First-principles data

- RbCu2I3 (Cmcm): derived from G0W0 from HSE06 one-shot GW bandgap correction ΔE_g on top of HSE06 0.36 eV